First-principles data

compound, space group, functional, ΔE_mix vs. R3m Cs₃PS₃ and R3m Cs₃PSe₃ [meV/atom]
Cs3PSe2S, Cm, SevenNet-0 (machine-learned potential), -1.097